First-principles data

CaCuPuSe3 (Cmcm) was studied in r2SCAN meta-GGA, where its hole mass parallel to the c-axis equals 0.56 m_0, its m*h,a equals 1.4 m_0 and its hole effective mass along the b axis equals 6.8 m_0.
Within r2SCAN meta-GGA, Ag2PbTiS2Se2 (C2) is found to have a formation enthalpy of -0.68 eV/atom.
La2NiP2 (I4/mmm) (+1.5% biaxial strain in the (100) plane) was studied in DFT (PBEsol), where its density of electronic states g(E) within roughly 0.2 eV on either side of the Fermi level equals 0.293 states/eV per atom, its ΔE vs. the undeformed cell equals 4.098 meV/atom and its mean in-plane stress (negative in compression) equals 1.826 GPa.
CuTaO3 (C2/m) was studied in r2SCAN meta-GGA (remark: without LO-TO splitting), where its ω_max(Γ) equals 924 cm-1.
Within r2SCAN+rVV10, non-crystalline Si0.52B0.25Zr0.23O1.875 (remark: a learned potential made the glass) is found to have a Cahill minimum lattice thermal conductivity at room temperature of 0.95 W/mK, a high-temperature minimum thermal conductivity (Cahill model) of 1.1 W/mK, a longitudinal acoustic (LA) sound velocity vLA of 5.16 km s⁻¹ and a transverse sound speed cT of 2.87 km s⁻¹.
Within r2SCAN+rVV10 with HSE06 band edges, Se on the Cl site in C13H11ClCuN3 (Cmc21) (remark: further charges may be stable) is found to have an unpaired-spin count for q = 0 of 1 and an unpaired-spin count for q = -1 of 0.00.
a face-centered cubic Au(110)/cubic Ba2MgWO6(110) junction, lattice match 3 was studied in r2SCAN+rVV10 (remark: this method failed a lab check: work of separation), where its work per unit area to separate the interface into two free surfaces equals 1.11 J m⁻².
Within r2SCAN meta-GGA, SrAu5 (F-43m) is found to have a spectral position of the reflectivity minimum of 500 nm and a reflectance at the local minimum of the reflection spectrum of 52 %.
Within r2SCAN meta-GGA, C15H12ClN5O (P21) is found to have a r2SCAN gap without SOC of 3.03 eV.
CrTaO4 (I41md) was studied in r2SCAN+U and HSE06, where its maximum e33 over all directions equals 0.41 C/m2, its maximum d33 over all directions equals 1.6 pC/N, its max. piezo charge constant d (shear mode) equals 4.0 pC/N, its hydrostatic piezoelectric strain coefficient (magnitude) equals 0.1 pC/N, its effective g33 along the optimum direction equals 7.8 mV m/N and its largest squared electromechanical coupling coefficient for thickness vibration equals 0.2 %.
C6H4BrCu2N5 (Cc) was studied in r2SCAN+SOC (remark: The undoped crystal's own electrons and holes change the coefficient by 10 μV/K or more up to 10¹⁸ per cm³ at 900 K, and the second set's often at heavier doping and lower temperature too. Those values hang on the gap, and on giving electrons and holes the same relaxation time. r2SCAN usually makes a gap too narrow), where its thermoelectric power of the undoped crystal at 900 K equals -143 uV/K.
ordered PbZr0.75Ti0.25O3 (Pm) was studied in r2SCAN meta-GGA, where its pressure coefficient of the highest-frequency mode equals 8.0 cm-1/GPa, its −∂ln ν/∂ln V for the topmost phonon mode equals 1.28, its minimum mode Grüneisen parameter for frequencies at or above 50 cm-1 equals -6.8 and its B equals 123 GPa.
NaPbSb (F-43m) was studied in r2SCAN+D3(BJ), where its computed band gap Eg equals 0.00 eV.
Ru9Ir (P-6m2) was studied in TPSS, where its density of electronic states g(E) within roughly 0.2 eV on either side of the Fermi level equals 0.823 states/eV per atom.
cubic BP(110) on a cubic ZrOS(110) substrate was studied in r2SCAN+rVV10 with HSE06 band edges, where its valence-band edge of the film above that of the substrate equals 1.85 eV and its conduction-band edge of the film above that of the substrate equals 0.31 eV.
Within r2SCAN meta-GGA, Sc2RuAu (P4/mmm) is found to have a reflectance at 450 nm of 41 %, a reflectance at 550 nm of 45 %, a reflectance at 633 nm of 55 % and a reflectance at 650 nm of 56 %.